{"formula": "tetragonal LiAuGa2S4", "sg": "I-4, No. 82", "xc": "DFT (r2SCAN)", "conduction-band density-of-states effective mass [m_0]": 0.22, "effective density of states in the conduction band at 300 K [per cm³]": 2.6e+18, "energy offset of the second conduction band from the first [eV]": 1.43, "hole eff. mass [m_0]": 2.4, "density of states effective mass of holes [m_0]": 6.3, "effective density of states for holes at T = 300 K [per cm³]": 4e+20}
{"formula": "orthorhombic CaMg2Pt", "sg": "Cmcm, No. 63", "xc": "DFT (r2SCAN)", "spectral extent of optical hyperbolicity [eV]": 0.00, "⟨ε2^inter⟩ (800–2500 nm)": 30}
{"formula": "monoclinic ZnTeO4", "sg": "P2/c, No. 13", "case": "600 K", "xc": "DFT (r2SCAN)", "lattice thermal conductivity [W/(m·K)]": 3.2, "lattice thermal conductivity without isotope scattering [W/(m·K)]": 3.2, "lattice thermal conductivity at a crystallite size of 100 nm [W/(m·K)]": 2.6, "phonon thermal diffusivity [mm²/s]": 0.93, "CV per unit volume [MJ/(m³ K)]": 3.41, "anharmonic phonon line width in % of frequency (heat-capacity-weighted average)": 3.9}
{"formula": "monoclinic LaAu4In5", "sg": "C2/m, No. 12", "xc": "DFT (r2SCAN)", "⟨q_Bader⟩(La) [e]": 1.69, "⟨q_Bader⟩(Au) [e]": -1.06, "⟨q_Bader⟩(In) [e]": 0.51}
{"formula": "cubic W3Te", "sg": "Pm-3n, No. 223", "xc": "MS-PBEl", "electronic DOS in a window of about ±0.2 eV centered on the Fermi energy [states/eV per atom]": 0.633}
{"formula": "TiPd2Zn", "sg": "P4/mmm", "xc": "r²SCAN+D3(BJ)-ATM", "volume [Å3/atom]": 14.7}
{"formula": "monoclinic CsHg2Br5", "sg": "P2_1/m, No. 11", "xc": "r²SCAN+rVV10", "calculated smallest same-k valence-to-conduction gap with SOC [eV]": 2.14}
{"formula": "orthorhombic AgTe5", "sg": "Cmcm, No. 63", "xc": "r²SCAN+rVV10", "wavelength at the reflectance minimum [nm]": 720, "R at the reflectance dip [%]": 79}